Computed values

Within r²SCAN+U, Li₃Ni₂CoO₆ (lithium nickel cobalt oxide) (#12) is found to have a conventional cell volume (Z = 2) of 198.5 Å³.

Ga₂BN₃ (#38) was studied in rev-vdW-DF2, where its conventional cell volume equals 286.6 Å³, its number of formula units Z equals 4 and its volume per atom equals 11.94 Å³.

Cs₂Hf₂O₅ (cesium hafnium oxide) (#12) was studied in r²SCAN+rVV10, where its conventional cell volume (Z = 2) equals 359.3 Å³.

KCo₄S₄ (potassium cobalt sulfide) (#65) was studied in DFT-r2SCAN, where its conventional cell volume equals 371.3 Å³ and its number of formula units Z equals 2.

Within DFT-r2SCAN, BaNi₃ZnGa intermetallic (#187) is found to have a conventional cell volume (Z = 1) of 98.04 Å³.

Within DFT-r2SCAN, Ba₃Y₂O₆ (barium yttrium oxide) (#139) is found to have a conventional cell volume (Z = 2) of 411.0 Å³.

Within HSE06+D3, HgIn2Se4 (P21/m) is found to have a conventional cell volume (Z = 2) of 379.3 Å³ and a volume per atom of 27.09 Å³.

V₁₅Nb intermetallic (#65) was studied in DFT-r2SCAN, where its conventional cell volume (Z = 2) equals 435.4 Å³ and its volume per atom equals 13.61 Å³.

Within DFT-PBEsol, ZrTi₃C₄ (zirconium titanium carbide) (#139) is found to have a conventional cell volume of 170.6 Å³ and a number of formula units Z of 2.

ZnHfS₃ (zinc hafnium sulfide) (#167) was studied in DFT-r2SCAN, where its conventional cell volume (hexagonal axes) equals 626.2 Å³ and its number of formula units Z equals 6.

Within GAM, Zr₂CoRh intermetallic (#123) is found to have a conventional cell volume (4 atoms) of 69.74 Å³.

Within DFT-r2SCAN, NaH (sodium hydride) (#194) is found to have a conventional cell volume of 55.84 Å³ and a number of formula units Z of 2.

Within r²SCAN+rVV10, 2H-WSSe is found to have a conventional cell volume (Z = 2) of 115.5 Å³.

Within DFT-r2SCAN, Ti2NbMo3 (C2/m) is found to have a conventional cell volume of 195.0 Å³, a number of formula units Z of 2 and a volume per atom of 16.25 Å³.

MgZnO₂ (magnesium zinc oxide) (#12) was studied in MACE-MPA-0+D3(BJ) (machine-learned potential), where its conventional cell volume equals 154.3 Å³, its number of formula units Z equals 4 and its volume per atom equals 9.641 Å³.

Within DFT-r2SCAN, ordered SrSe₀.₇₅S₀.₂₅ (#221) is found to have a conventional cell volume (8 atoms) of 241.0 Å³.